DFT results

* amorphous niobium bismuth lanthanum zinc oxide (Bi/(Nb+Bi+La+Zn) = 0.24, La/(Nb+Bi+La+Zn) = 0.15, Zn/(Nb+Bi+La+Zn) = 0.14): r2SCAN+rVV10 (remark: a learned potential made the glass) vibrational entropy at 300 K 2.80 k_B per atom, zero-point energy 62.3 meV/atom
* amorphous ITZO (Sn:Zn:In = 40:36:24): r2SCAN+rVV10 (remark: a learned potential made the glass) vibrational entropy at 300 K 2.59 k_B per atom, zero-point energy 63.1 meV/atom
* amorphous zinc indium tin gallium oxide (In/(Zn+In+Sn+Ga) = 0.28, Sn/(Zn+In+Sn+Ga) = 0.25, Ga/(Zn+In+Sn+Ga) = 0.07): r2SCAN+rVV10 (remark: a learned potential made the glass) vibrational entropy at 300 K 2.65 k_B per atom, zero-point energy 62.3 meV/atom
* amorphous As–Te–S (20 at.% As, 53 at.% Te and 27 at.% S): r2SCAN+rVV10 (remark: a learned potential made the glass) vibrational entropy at 300 K 5.28 k_B per atom, zero-point energy 25.2 meV/atom
* amorphous Si0.134B0.866:H (33 at.% H, mass density 1.526 g cm⁻³): r2SCAN+rVV10 (remark: a learned potential made the glass) vibrational entropy at 300 K 0.916 k_B per atom, zero-point energy 160 meV/atom
* amorphous B46Si31Zr23 oxide: r2SCAN+rVV10 (remark: a learned potential made the glass) vibrational entropy at 300 K 1.78 k_B per atom, zero-point energy 106 meV/atom
* amorphous Fe72B23Cu5: r²SCAN (remark: a learned potential made the glass) vibrational entropy at 300 K 2.92 k_B per atom, zero-point energy 50.5 meV/atom
* amorphous hafnium aluminum oxide (Al/(Hf+Al) = 0.33): r2SCAN+rVV10 (remark: a learned potential made the glass) vibrational entropy at 300 K 2.19 k_B per atom, zero-point energy 74.5 meV/atom
* amorphous hafnium aluminum magnesium oxide (Al/(Hf+Al+Mg) = 0.23, Mg/(Hf+Al+Mg) = 0.2): r2SCAN+rVV10 (remark: a learned potential made the glass) vibrational entropy at 300 K 2.19 k_B per atom, zero-point energy 73.2 meV/atom
* amorphous tantalum silicon niobium oxide (Si/(Ta+Si+Nb) = 0.33, Nb/(Ta+Si+Nb) = 0.15): r2SCAN+rVV10 (remark: a learned potential made the glass) vibrational entropy at 300 K 2.21 k_B per atom, zero-point energy 81.7 meV/atom
* amorphous zirconium lanthanum oxide (La/(Zr+La) = 0.22): r2SCAN+rVV10 (remark: a learned potential made the glass) vibrational entropy at 300 K 2.44 k_B per atom, zero-point energy 64.2 meV/atom
* amorphous hafnium aluminum zirconium oxide (Al/(Hf+Al+Zr) = 0.25, Zr/(Hf+Al+Zr) = 0.22): r2SCAN+rVV10 (remark: a learned potential made the glass) vibrational entropy at 300 K 2.21 k_B per atom, zero-point energy 72.7 meV/atom
* Fe–Zr–B glass (78 at.% Fe, 10 at.% Zr and 12 at.% B): r²SCAN (remark: a learned potential made the glass) vibrational entropy at 300 K 3.36 k_B per atom, zero-point energy 42.0 meV/atom
* amorphous SiBN (atomic ratio Si:B:N = 30:15:55, mass density 2.854 g cm⁻³): r2SCAN+rVV10 (remark: a learned potential made the glass) vibrational entropy at 300 K 1.080 k_B per atom, zero-point energy 120 meV/atom
* Co–Nb–Zr glass (91 at.% Co, 7 at.% Nb and 2 at.% Zr): r²SCAN (remark: a learned potential made the glass) vibrational entropy at 300 K 3.66 k_B per atom, zero-point energy 35.4 meV/atom
* amorphous SiLaON (31.2 at.% Si, 10.4 at.% La, 19.3 at.% O and 39.1 at.% N): r2SCAN+rVV10 (remark: a learned potential made the glass) vibrational entropy at 300 K 1.76 k_B per atom, zero-point energy 95.9 meV/atom
* amorphous zirconium scandium oxide (Sc/(Zr+Sc) = 0.18): r2SCAN+rVV10 (remark: a learned potential made the glass) vibrational entropy at 300 K 2.23 k_B per atom, zero-point energy 68.2 meV/atom
* amorphous Li2O/Nb2O5-doped TeO2 (15 mol% Li2O and 5 mol% Nb2O5): r2SCAN+rVV10 (remark: a learned potential made the glass) vibrational entropy at 300 K 2.75 k_B per atom, zero-point energy 63.8 meV/atom
* amorphous germanium lanthanum tellurium oxide (Te/(Ge+La+Te) = 0.23, La/(Ge+La+Te) = 0.05): r2SCAN+rVV10 (remark: a learned potential made the glass) vibrational entropy at 300 K 2.47 k_B per atom, zero-point energy 73.9 meV/atom
* amorphous hafnium silicon titanium oxide (Hf0.58Si0.29Ti0.13O2): r2SCAN+rVV10 (remark: a learned potential made the glass) vibrational entropy at 300 K 2.19 k_B per atom, zero-point energy 79.2 meV/atom
* amorphous SiBON (21.5 at.% Si, 16.3 at.% B, 51.6 at.% O and 10.6 at.% N): r2SCAN+rVV10 (remark: a learned potential made the glass) vibrational entropy at 300 K 1.52 k_B per atom, zero-point energy 117 meV/atom
* amorphous tantalum barium titanium niobium oxide (Ba/(Ta+Ba+Ti+Nb) = 0.19, Ti/(Ta+Ba+Ti+Nb) = 0.17, Nb/(Ta+Ba+Ti+Nb) = 0.12): r2SCAN+rVV10 (remark: a learned potential made the glass) vibrational entropy at 300 K 2.57 k_B per atom, zero-point energy 68.7 meV/atom
* amorphous Sb57Ge13Se30: r2SCAN+rVV10 (remark: a learned potential made the glass) vibrational entropy at 300 K 5.40 k_B per atom, zero-point energy 21.6 meV/atom
* amorphous SiC (atomic ratio Si:C = 47:53, mass density 2.746 g cm⁻³): r2SCAN+rVV10 (remark: a learned potential made the glass) vibrational entropy at 300 K 1.25 k_B per atom, zero-point energy 101 meV/atom
* amorphous aluminum silicon phosphorus oxide (Si/(Al+Si+P) = 0.36, P/(Al+Si+P) = 0.07): r2SCAN+rVV10 (remark: a learned potential made the glass) vibrational entropy at 300 K 1.68 k_B per atom, zero-point energy 98.0 meV/atom
* amorphous titanium zirconium oxide (Ti0.71Zr0.29O2): r2SCAN+rVV10 (remark: a learned potential made the glass) vibrational entropy at 300 K 2.08 k_B per atom, zero-point energy 73.3 meV/atom
* amorphous Sb–Te–Se (24 at.% Sb, 39 at.% Te and 37 at.% Se): r2SCAN+rVV10 (remark: a learned potential made the glass) vibrational entropy at 300 K 5.80 k_B per atom, zero-point energy 19.2 meV/atom
* Fe–Y–B glass (56 at.% Fe, 20 at.% Y and 24 at.% B): r²SCAN (remark: a learned potential made the glass) vibrational entropy at 300 K 3.31 k_B per atom, zero-point energy 47.1 meV/atom
* amorphous Co66B28C6: r²SCAN (remark: a learned potential made the glass) vibrational entropy at 300 K 2.62 k_B per atom, zero-point energy 58.2 meV/atom
* amorphous Sb–Se (24 at.% Sb and 76 at.% Se): r2SCAN+rVV10 (remark: a learned potential made the glass) vibrational entropy at 300 K 5.44 k_B per atom, zero-point energy 22.5 meV/atom
* amorphous indium aluminum oxide (In0.67Al0.33O1.5): r2SCAN+rVV10 (remark: a learned potential made the glass) vibrational entropy at 300 K 2.37 k_B per atom, zero-point energy 69.9 meV/atom
* amorphous Si60Al40 oxynitride with 31% N: r2SCAN+rVV10 (remark: a learned potential made the glass) vibrational entropy at 300 K 1.49 k_B per atom, zero-point energy 102 meV/atom